Computed values

compound & space group & method & result \\
\hline
Heusler Ni2TaGa & - & r2SCAN+rVV10 & conventional cell volume (Z = 4) 205.9 Å³; volume per atom 12.87 Å³ \\
Y6In2GaP3 & C2/m, monoclinic & DFT (r2SCAN) & conventional cell volume 616.5 Å³; number of atoms in the cell 24 \\
Sc2GaAlO6 & Cm, monoclinic & MACE-MPA-0 (machine-learned potential) & conventional cell volume 227.1 Å³; number of atoms in the cell 20; volume per atom 11.36 Å³ \\
Ta3BC2 & Pmmn & DFT (r2SCAN) & conventional cell volume (Z = 4) 268.6 Å³ \\
BaSrNbPbO6 & Pmmm, orthorhombic & DFT (PBEsol) & conventional cell volume (10 atoms) 151.8 Å³ \\
Ti4Al2CN & P-31m & DFT (PBEsol) & conventional cell volume (Z = 3) 317.8 Å³; volume per atom 13.24 Å³ \\
Sc2SnTe4 & Cmmm, orthorhombic & WC & conventional cell volume 403.0 Å³; number of formula units Z 2 \\
Hf2Te3S3 & Pm, monoclinic & PBE+D3(BJ) & conventional cell volume 189.7 Å³; number of formula units Z 1 \\
LiIr6P4 & P-6m2 & DFT (PBE) & conventional cell volume 156.4 Å³; number of formula units Z 1 \\
ZrCu4Zn & F-43m, cubic & DFT (PBEsol) & conventional cell volume 320.4 Å³; number of atoms in the cell 24 \\
AuPd & P3m1, trigonal & vdW-DF3-opt2 & conventional cell volume 64.96 Å³; number of formula units Z 2; volume per atom 16.24 Å³ \\
hexagonal Gd2O3 & - & DFT (PBE) & conventional cell volume (Z = 1) 72.27 Å³ \\
Sr2CaGeO & P4/mmm, tetragonal & DFT (r2SCAN) & conventional cell volume (5 atoms) 120.5 Å³ \\
ordered In0.25Ga0.75As & Amm2, orthorhombic & DFT (PBEsol) & conventional cell volume (16 atoms) 405.6 Å³; volume per atom 25.35 Å³ \\
SrV2PdSe8 & P-3, trigonal & r2SCAN+D3(BJ) & conventional cell volume (12 atoms) 293.2 Å³ \\
HfZrGe2O8 & C222, orthorhombic & SevenNet-l3i5 (machine-learned potential) & conventional cell volume (24 atoms) 307.8 Å³; volume per atom 12.82 Å³ \\